GGA-PBEsol run on YGa2 [#191] finished: unit cell volume (Z = 1) = 60.70 Å³